Simulation summary

- GaAl$_2$As$_2$Sb (#6): HSE06 wavenumber of the lowest-lying optical phonon at the Brillouin zone centre (negative if imaginary) 49.50 cm⁻¹
- MgLa$_2$(001) surface (#63), t$_{film}$ = 14.3 Å: r2SCAN+SOC (remark: doubtful: it includes the strain energy of another functional's geometry) surface formation energy 0.79 J m⁻²
- orthorhombic strontium dihydride: r2SCAN distance between the nearest strontium and hydrogen atoms 2.42 Å
- Rb$_3$YTh$_2$Te$_6$ (#12): r2SCAN+rVV10 density of states at the Fermi level 0.55 per eV per atom
- MgCdHg2Te4 (P-42m): vdW-DF3-opt2 E$_f$ -0.34 eV per atom
- langasite-type Ca$_3$Al$_3$NbSi$_2$O$_{14}$, B incorporated on the Si sublattice (B$_{\mathrm{Si}}$): r2SCAN with HSE06 band edges zero-phonon line energy E$_{ZPL}$ for capture of an electron by the defect with charge 0 3.66 eV, Franck-Condon shift d$_{FC}$ for capture of an electron by a center of charge 0 1.68 eV, ⟨ħω⟩ (e⁻ capture, initial q = 0) 77 meV, lower bound on the HR factor for electron capture at charge 0 21.9, classical barrier for nonradiative electron capture in the 0 charge state 0.59 eV, peak emission energy E$_{em}$ for electron capture at charge 0 (if radiative) 1.98 eV
- LiNi$_2$H$_4$ (#63), spin-orbit: if heavy: r2SCAN electron-phonon-coupling-weighted log-average phonon energy 55.7 meV, λ⟨ω²⟩ (r2SCAN, with any SOC correction) 2369 meV²
- K$_3$NaHf$_2$O$_6$ (#12): r2SCAN electron eff. mass (3° off the (100) normal) 0.88 m_e, effective mass of electrons along the crystallographic b axis 0.91 m_e, m$_e$* (3° from [001]) 1.1 m_e
- CaHgPH (R-3m): MS-B86bl effective mass of electrons 0.08 m_e
- Ta$_3$Nb$_4$Rh (#123): r2SCAN tantalum 5d density of states at the Fermi energy per eV per tantalum atom 0.85, niobium 4d density of states at the Fermi energy per eV per niobium atom 0.90, rhodium 4d density of states at the Fermi energy per eV per rhodium atom 0.48
- YScNi$_2$Sb$_2$ (#6): r2SCAN V/N 19.9 Å3/atom
- SrCa$_3$Hf$_4$O$_{12}$ (#6), Hf antisite on the Ca site (Hf$_{\mathrm{Ca}}$), 1a (0.48, 0, 0.51): HSE06 (remark: further charges may be stable) transition level ε(2+/+) measured from the VBM 5.58 eV, transition level ε(2+/+) measured down from the CBM 0.49 eV, transition level ε(+/0) measured from the VBM 5.69 eV, transition level ε(+/0) measured down from the CBM 0.38 eV